[optB86b-vdW] AgTe2 [P-3m1]: unit cell volume (Z = 1) = 79.41 Å³
[PET-OMAD-S (machine-learned potential)] monoclinic Ga2Al2N3As [Pm]: unit cell volume (Z = 1) = 106.8 Å³, volume per atom = 13.35 Å³
[GGA-PBEsol] orthorhombic TaGe2 [Pnma]: unit cell volume = 199.1 Å³, number of formula units Z = 4
[r²SCAN] rock-salt CaS [Fm-3m]: unit cell volume (Z = 4) = 184.8 Å³
[HSE] tetragonal LiInGe2P4 [I-4]: unit cell volume (16 atoms) = 342.2 Å³
[PET-OMAD-S (machine-learned potential)] cubic Rb2SnBr6: unit cell volume = 1200 Å³, number of formula units Z = 4, volume per atom = 33.34 Å³
[r2SCAN+rVV10] NaSiB3O7 [P21]: unit cell volume (Z = 2) = 218.2 Å³
[mBEEF] rhombohedral BaSnO3 [R-3]: unit cell volume (hexagonal axes) = 492.2 Å³, number of atoms in the cell = 30
[r²SCAN] Ba3Li2Zn [P4/mmm]: unit cell volume (6 atoms) = 240.9 Å³
[GGA-PBE] MnZn2Te3 [Cm]: unit cell volume (Z = 2) = 360.0 Å³
[GGA-PBEsol] monoclinic In4AlN3As2 [Cm]: unit cell volume = 367.2 Å³, number of formula units Z = 2
[r2SCAN-L] CaIrO3-type MgGeO3: unit cell volume (20 atoms) = 183.2 Å³, volume per atom = 9.161 Å³
[GGA-PBEsol] LiLaW2O8 [I-4]: unit cell volume = 315.9 Å³, number of atoms in the cell = 24
[r2SCAN0] tetragonal MgHfF6 [P4/mmm]: unit cell volume = 126.6 Å³, number of formula units Z = 1
[SevenNet-l3i5 (machine-learned potential)] hexagonal Cu2NbN2Br [P-6m2]: unit cell volume = 81.23 Å³, number of atoms in the cell = 6
[GGA-PBEsol] orthorhombic LiFeVO4 [Cmcm]: unit cell volume (28 atoms) = 293.6 Å³, volume per atom = 10.49 Å³
[MACE-MPA-0 (machine-learned potential)] trigonal MgSiAs2 [P3m1]: unit cell volume (Z = 1) = 100.9 Å³
[rev-vdW-DF2] tetragonal ThOS [P4/nmm]: unit cell volume = 106.3 Å³, number of atoms in the cell = 6, volume per atom = 17.71 Å³
[PET-OMAD-S (machine-learned potential)] hexagonal Sc3Cu2Zn3 [P-62m]: unit cell volume (8 atoms) = 133.7 Å³
[MACE-MPA-0 (machine-learned potential)] α-cristobalite SiO2 [P43212]: unit cell volume = 186.1 Å³, number of atoms in the cell = 12, volume per atom = 15.51 Å³
[MACE-MPA-0+D3(BJ) (machine-learned potential)] K3NaS4O10 [Pm]: unit cell volume (18 atoms) = 302.1 Å³
[PET-OMAD-S (machine-learned potential)] InScN2 [Pmc21]: unit cell volume = 118.3 Å³, number of formula units Z = 2
[SevenNet-0 (machine-learned potential)] petedunnite (CaZnSi2O6): unit cell volume (40 atoms) = 462.6 Å³
[GGA-PBE] triclinic AlTaO4 [P1]: unit cell volume (24 atoms) = 308.4 Å³
[r²SCAN] tetragonal ordered Mg2.5Hg1.5Ga [P4/mmm]: unit cell volume = 198.1 Å³, number of atoms in the cell = 10
[GGA-PBEsol] tetragonal HfSi5N8 [I-4]: unit cell volume = 293.2 Å³, number of atoms in the cell = 28
[PET-OMat-S (machine-learned potential)] monoclinic TaVO5 [P21/m]: unit cell volume = 186.7 Å³, number of formula units Z = 2
[r²SCAN] hexagonal BaGeAs [P-6m2]: unit cell volume = 87.20 Å³, number of atoms in the cell = 3, volume per atom = 29.07 Å³
[rev-vdW-DF2] gamma-Ag2WO4: unit cell volume (56 atoms) = 823.2 Å³
[r²SCAN] hexagonal K3In3Bi2 [P-6m2]: unit cell volume = 303.6 Å³, number of formula units Z = 1, volume per atom = 37.95 Å³
[GGA-PBEsol] tetragonal Y5CuIn4 [P4/mmm]: unit cell volume = 243.9 Å³, number of formula units Z = 1
[r²SCAN] monoclinic Sr2ScSbO6: unit cell volume (Z = 2) = 260.6 Å³, volume per atom = 13.03 Å³